crystal  space group  theory  unit cell volume (hexagonal axes) [Å³]  number of formula units Z  volume per atom [Å³]
Ir₃TiRb₂O₁₂  R-3m  r2SCAN  779.2  3  14.43